Simulation summary

crystal, symmetry, functional, result
Sr9Cd4Bi9, Pbam, HISS, computed E_gap 0.0 eV
cubic perovskite TlMnCl3, Pm-3m, r2SCAN+U+rVV10 shifted to the HSE06 gap, photon energy hν at the 10 per micron onset of direct absorption 5.65 eV; direct-transition absorption coefficient α(589 nm) 0.00 per μm; theoretical maximum power conversion efficiency of a 0.5 μm thick solar cell from direct absorption 0.0 %